| Formula | Symmetry | Functional | Result |
|---|---|---|---|
| YPdAg | Pnma | DFT-r2SCAN | volume of the unit cell (12 atoms) 246.7 Å³ |
| YCuMg3S5 | Pnnm | HSEsol | volume of the unit cell 711.2 Å³; number of formula units Z 4 |
| CaPbHf2O6 | I-42m | SevenNet-l3i5+D3(BJ) (machine-learned potential) | volume of the unit cell (Z = 2) 267.7 Å³ |
| In3Al3As4P2 | Cm | DFT-PBEsol | volume of the unit cell (24 atoms) 586.6 Å³ |
| MgCdZn2S4 | Amm2 | DFT-r2SCAN | volume of the unit cell 347.3 Å³; number of atoms in the cell 16; volume per atom 21.71 Å³ |
| Ba2CoN2 | I4/mmm | DFT-PBEsol | volume of the unit cell 204.2 Å³; number of formula units Z 2 |
| Ca4LaY3Zn4 | Cm | HISS+SOC | volume of the unit cell (24 atoms) 714.4 Å³ |
| Cs2TeF6 | Fm-3m | DFT-r2SCAN | volume of the unit cell 804.2 Å³; number of formula units Z 4 |
| LaIr2BeB | Fdd2 | DFT-PBE | volume of the unit cell 649.6 Å³; number of formula units Z 8 |
| RbAuF6 | R-3 | r²SCAN+D3(BJ)-ATM | volume of the unit cell (hexagonal axes, 24 atoms) 372.7 Å³ |
| MnRhPdGa | I-4m2 | DFT-r2SCAN | volume of the unit cell (Z = 2) 112.6 Å³ |
| SrAgIn2 | R3m | PET-OMAD-S (machine-learned potential) | volume of the unit cell (hexagonal axes) 330.9 Å³; number of atoms in the cell 12 |
| SrLaAgZn | Cm | DFT-PBEsol | volume of the unit cell 898.8 Å³; number of atoms in the cell 32 |
| CsAgSiCl6 | P-421m | r²SCAN+rVV10 | volume of the unit cell (18 atoms) 513.2 Å³ |
| K2MnNb6Cl18 | R-3 | r²SCAN+U | volume of the unit cell (hexagonal axes, Z = 3) 1869 Å³; volume per atom 23.08 Å³ |
| ZrNb3WC5 | R3m | DFT-PBEsol | volume of the unit cell (hexagonal axes) 334.3 Å³; number of atoms in the cell 30 |
| TaSn2 | P6_422 | DFT-r2SCAN | volume of the unit cell (Z = 3) 185.0 Å³ |
| In2GaSb3 | Imm2 | PBE+D3 | volume of the unit cell 404.8 Å³; number of formula units Z 2 |
| Bi2O3 | P6_2 | DFT-r2SCAN | volume of the unit cell 333.2 Å³; number of atoms in the cell 15; volume per atom 22.21 Å³ |
| Ba4CdO5 | I4/m | DFT-HSE06 | volume of the unit cell 388.1 Å³; number of formula units Z 2; volume per atom 19.41 Å³ |
| Ba2AgO4 | Fmmm | MACE-MPA-0 (machine-learned potential) | volume of the unit cell 475.2 Å³; number of atoms in the cell 28 |
| Al6N3PAs2 | P3m1 | PET-OMAD-S (machine-learned potential) | volume of the unit cell (Z = 2) 373.0 Å³; volume per atom 15.54 Å³ |
| Ba2V3MoO4F17 | P1 | DFT-HSE06 | volume of the unit cell 571.9 Å³; number of formula units Z 1 |
| YNb2V2Fe8 | P6/mmm | DFT-r2SCAN | volume of the unit cell (Z = 1) 184.9 Å³; volume per atom 14.22 Å³ |